V3Se2Te4 (P3m1)
functional: SCAN
remark: other calculations of this phase find no net moment
total magnetic moment: 3.06 μB/formula unit